Within HSE06, CuNiV4O12 (space group C2, no. 5) (remark: the magnetic order is undecided) is found to have a largest atom-resolved magnetic moment of 1.71 μ_B, a Js of 0.15 T and an energetic preference for ferromagnetism over the lowest-lying alternative ordering of 0.0 meV per magnetic atom.